DFT results

Fe4Co3 (Cm, monoclinic) | r2SCAN meta-GGA | calculated energy gap: 0.00 eV
Zr2NbIr (P4/mmm, tetragonal) | r2SCAN meta-GGA | average Bader volume of Zr: 14.5 Å^3 | average Bader volume of Nb: 19.7 Å^3 | average Bader volume of Ir: 25.7 Å^3
TiOsP (P-62m, hexagonal) | PBEsol + spin-orbit coupling | temperature coefficient of resistivity at 300 K: 0.36 % per K | electrical resistivity at 77 K: 33 micro-ohm cm | 300 K resistivity of a 8 nm line along the most conductive of the three axes: 90 micro-ohm cm | current-weighted MFP at 300 K: 0.96 nm | Drude momentum relaxation time at 300 K: 3.6 fs | κ_el at 300 K from the Wiedemann–Franz relation: 3.9 W/m-K
zinc telluride/CdTe0.375S0.625 heterojunction, pseudomorphic on ZnTe(110) | HSE06 + spin-orbit coupling | barrier height for electrons going from ZnTe to CdTe0.375S0.625: -1.19 eV | barrier height for holes going from ZnTe to CdTe0.375S0.625: 0.490 eV | calculated band gap of ZnTe: 1.99 eV | calculated band gap of CdTe0.375S0.625: 1.29 eV
K6Fe2O5 (Cm, monoclinic) | r2SCAN+U shifted to the HSE06 gap | direct absorption onset at α = 1 μm⁻¹: 3.00 eV | calculated absorption threshold measured from the band-gap energy: 0.24 eV | direct absorption onset at α = 10 μm⁻¹: 3.55 eV | α_dir(589 nm): 0.00 per μm | ideal solar conversion efficiency of a 0.5 micron thick PV cell without phonon-assisted absorption: 4.7 %
Ge3N4 (I-43d, cubic) | r2SCAN meta-GGA | √⟨u²⟩ per Cartesian component for Ge at 298 K: 0.054 Å | √⟨u²⟩ per Cartesian component for N at 298 K: 0.067 Å
K2CoO2F (P-3m1, trigonal) | HSE06 hybrid DFT | lowest zone-center optical phonon frequency (negative if imaginary): 108.4 1/cm
LaPt4Zn (F-43m) | DFT (PBEsol) (remark: without LO-TO splitting) | maximum zone-center phonon frequency (no LO-TO splitting): 242 1/cm